DFT results

orthorhombic AgInS2; DFT-r2SCAN; volume of the conventional unit cell 394.4 Å³; number of atoms in the cell 16
YHf2TaO8 (I-4); MACE-MPA-0 (machine-learned potential); unit-cell volume 284.7 Å³; number of formula units Z 2; volume per atom 11.86 Å³
ordered In0.25Ga0.75As0.25P0.75 (R3m); HSE12; volume of the conventional unit cell (hexagonal axes, 24 atoms) 532.5 Å³; volume per atom 22.19 Å³
HgPbS2 (P-6m2); rev-vdW-DF2; cell volume 260.2 Å³; number of formula units Z 2